DFT results

Compound; Space group; System; Theory; Remark; Result
ZrHfO4; Pc, monoclinic; complex of a tungsten-on-hafnium substitution and a missing hafnium atom, alloy in an ordered configuration; HSE06; "the host may rearrange around W_Hf–v_Hf(+1); W_Hf–v_Hf can rearrange into a lower defect; a level of W_Hf–v_Hf may be missing"; μ_spin(q = +1) 1 Bohr magnetons
ZnGaInO4; P2/m, monoclinic; complex of a silicon-on-gallium substitution and an interstitial fluorine atom, alloy in an ordered configuration; HSE06; "Si_Ga–F_i(+2) can rearrange into a lower defect; Si_Ga–F_i can rearrange into a lower defect; the host may rearrange around Si_Ga–F_i(+2)"; μ_spin(q = +2) 2 Bohr magnetons